Calculated properties

At the PBEsol+D3(BJ) level, Cd1 Cs4 Mg1 Sn2 in C2/m (C2/m ordering, 33% unlike pairs) (remark: doubtful: it includes the strain energy of another functional's geometry) shows an energy relative to the C2/m order with 100% unlike pairs of 1.491 meV/atom.